Computed values

L12 ZrPt3 (Pm-3m), (111) surface, 4.6 Å film by vdW-DF-cx (remark: doubtful: it includes the strain energy of another functional's geometry) → specific surface energy 2.32 J/m^2
tetragonal Y₂ScIn₂(100) slab (P4/mbm), slab thickness = 3.9 Å by DFT-r2SCAN → specific surface energy 1.40 J/m^2
cubic Al₈SbAs₇(331) slab (F4̄3m) by DFT-r2SCAN (remark: may be polar) → specific surface energy 1.03 J/m^2
trigonal CoAu₂CuSn₄(112̄0) slab (P3m1), slab thickness = 6.2 Å by PET-OMat-S (machine-learned potential) → specific surface energy 0.75 J/m^2